Calculated properties

Compound	Symmetry	Functional	Result
GeSi₅Sn₂	Cmm2	DFT-PBEsol	cell volume V 377.0 Å³; number of formula units Z 2
B2 YRh	Pm-3m	SCAN	cell volume V (Z = 1) 39.65 Å³; volume per atom 19.83 Å³
As₄ReRh₃	Pm	DFT-r2SCAN	cell volume V 125.3 Å³; number of formula units Z 1
La₂Ni₂O₅	C2/c	r2SCAN+U	cell volume V 458.3 Å³; number of atoms in the cell 36; volume per atom 12.73 Å³
Zr6NbPd5	Immm	DFT-r2SCAN	cell volume V (Z = 2) 450.0 Å³
CsF₆ScTl₂	I4/m	SevenNet-0 (machine-learned potential)	cell volume V 431.1 Å³; number of formula units Z 2; volume per atom 21.56 Å³
C₂Nb₃Si₂V	P3m1	DFT-PBEsol	cell volume V (8 atoms) 104.1 Å³
L12 InPt₃	-	optPBE-vdW	cell volume V (Z = 1) 67.39 Å³; volume per atom 16.85 Å³
rock-salt PSc	-	DFT (LDA)	cell volume V (Z = 4) 140.6 Å³; volume per atom 17.58 Å³
AuBaSbSr	F4̄3m	DFT-r2SCAN	cell volume V (16 atoms) 529.0 Å³
Be₂CN₄Si	I4̄	PET-OMAD-S+D3(BJ) (machine-learned potential)	cell volume V (Z = 2) 113.9 Å³
NbMnSi	P-62m	PET-OMat-S (machine-learned potential)	cell volume V (9 atoms) 126.3 Å³
Ca2Hf7O16	R-3	PBE0	cell volume V (hexagonal axes, Z = 3) 915.8 Å³
GaPO4	C2221	SevenNet-0 (machine-learned potential)	cell volume V (Z = 4) 362.8 Å³
Fe2RhPt6	C2/m	DFT-r2SCAN	cell volume V 262.6 Å³; number of atoms in the cell 18
Al₂As₂BInSb₂	Amm2	DFT-PBEsol	cell volume V (Z = 2) 389.9 Å³; volume per atom 24.37 Å³
Co2Pd3Ni2	R3m	DFT-r2SCAN	cell volume V (hexagonal axes, 21 atoms) 268.1 Å³; volume per atom 12.77 Å³
4H-SZn	-	DFT-r2SCAN	cell volume V 156.5 Å³; number of formula units Z 4
MgNi6As3P	P-6m2	DFT-r2SCAN	cell volume V (11 atoms) 141.6 Å³
BrCl₅Hf₂	Amm2	HSE06+D3	cell volume V 418.9 Å³; number of formula units Z 2
Ag₂Au₂Pd	P1̄	DFT-r2SCAN	cell volume V (Z = 2) 168.8 Å³
MgPb₆Se₇	I4/mmm	DFT-HSE06	cell volume V 797.1 Å³; number of formula units Z 2
CdCl₆KPa	P3̄1c	r2SCAN+rVV10	cell volume V (18 atoms) 555.1 Å³
Mg6Ni13Rh3Si7	R3m	DFT-r2SCAN	cell volume V (hexagonal axes, Z = 3) 1100 Å³